Calculated properties

crystal, space group, method, result
MoVCSi, P3m1, MACE-MPA-0 (machine-learned potential), volume of the unit cell 47.85 Å³; number of atoms in the cell 4
wurtzite AgI, -, GFN1-xTB (tight binding), volume of the unit cell (4 atoms) 143.9 Å³
Cu4Pt3, C2/m, DFT (PBEsol), volume of the unit cell 182.5 Å³; number of atoms in the cell 14
W4TeS7, R3m, r2SCAN+D4, volume of the unit cell (hexagonal axes) 702.0 Å³; number of atoms in the cell 36
Ga2AlN3, R3, PET-OMat-S (machine-learned potential), "volume of the unit cell (hexagonal axes, Z = 6) 409.4 Å³"
Na4PdPtSe4, Cm, r2SCAN meta-GGA, volume of the unit cell 450.2 Å³; number of formula units Z 2
Cr2YGe2, I4/mmm, r2SCAN meta-GGA, volume of the unit cell 180.6 Å³; number of atoms in the cell 10
HgZn2O3, C2/m, MACE-MPA-0 (machine-learned potential), volume of the unit cell 152.0 Å³; number of atoms in the cell 12; volume per atom 12.66 Å³
Sn4PbO9, C2, WC, volume of the unit cell 437.6 Å³; number of atoms in the cell 28
Li2V2P6O18·14H2O, P1, r2SCAN+U, volume of the unit cell 641.2 Å³; number of formula units Z 1; volume per atom 9.160 Å³
InPd5, Cmmm, r2SCAN meta-GGA, volume of the unit cell 187.0 Å³; number of formula units Z 2
antiperovskite Li3SeF, -, HSE06 hybrid DFT, volume of the unit cell 62.02 Å³; number of formula units Z 1
hcp Rh, -, GFN1-xTB (tight binding), volume of the unit cell (2 atoms) 28.73 Å³
C7H7N3, Pca2_1, r2SCAN+rVV10, volume of the unit cell (68 atoms) 635.1 Å³; volume per atom 9.340 Å³
USb2O6, C2/m, PET-OMat-S+D3(BJ) (machine-learned potential), volume of the unit cell (18 atoms) 266.3 Å³; volume per atom 14.79 Å³
Mn2Mg2Sr2Ge3, I4mm, r2SCAN meta-GGA, volume of the unit cell (18 atoms) 418.9 Å³
AgKO2, C2/c, DFT (PBEsol), volume of the unit cell (Z = 4) 312.0 Å³
AlScN2, Cmmm, DFT (PBEsol), volume of the unit cell 204.0 Å³; number of formula units Z 4; volume per atom 12.75 Å³
Hf12C8Sb9, R-3m, r2SCAN meta-GGA, volume of the unit cell (hexagonal axes) 1695 Å³; number of formula units Z 3
TaLa2NaS6, R3, DFT (PBEsol), "volume of the unit cell (hexagonal axes, Z = 3) 721.8 Å³; volume per atom 24.06 Å³"
BaGa2O4, P63, r2SCAN meta-GGA, volume of the unit cell (56 atoms) 879.2 Å³
LaCsP4O12, P2_1, PBE+D3, volume of the unit cell 594.7 Å³; number of atoms in the cell 36
Al2S3, Cc, r2SCAN+rVV10, volume of the unit cell (20 atoms) 428.5 Å³
Mn2YPN, Cmcm, r2SCAN meta-GGA, volume of the unit cell (Z = 4) 268.1 Å³
CaPuV2O8, I-4m2, r2SCAN+U, volume of the unit cell (24 atoms) 326.6 Å³; volume per atom 13.61 Å³
MoSSe, P-6m2, PBE+D3(BJ), volume of the unit cell (Z = 2) 110.7 Å³; volume per atom 18.45 Å³
Pt2NiMo3, P2_1/m, r2SCAN meta-GGA, volume of the unit cell (12 atoms) 173.3 Å³
Pt2Ca3, C2/m, r2SCAN meta-GGA, volume of the unit cell (20 atoms) 511.4 Å³
Al3Co8Fe4Si, Pm-3m, PET-OMat-S (machine-learned potential), volume of the unit cell (16 atoms) 183.2 Å³
Sc3Se, Cmcm, r2SCAN+rVV10, volume of the unit cell (16 atoms) 337.3 Å³
AgScBaTe3, Cmcm, r2SCAN meta-GGA, volume of the unit cell 743.6 Å³; number of atoms in the cell 24
PtRu3, Pmm2, vdW-DF2, volume of the unit cell 62.12 Å³; number of formula units Z 1; volume per atom 15.53 Å³